DFT results

| Formula | Case | Method | VBM depth below vacuum [eV] |
|---|---|---|---|
| FrCrSe2 (francium chromium selenide) | thin film exposing the (11-20) face, film thickness ~8 Å, plane indexed on the ordered lattice, Cs replacing the outermost Fr atoms | HSE06 | 3.77 |